First-principles data

Within GGA-PBEsol, barium germanide (BaGe$_{2}$) (P6/mmm) is found to have a volume of the unit cell of 81.61 Å³ and a number of formula units Z of 1.
USi3 (Pm-3m) was studied in optB86b-vdW, where its volume of the unit cell (4 atoms) equals 65.08 Å³.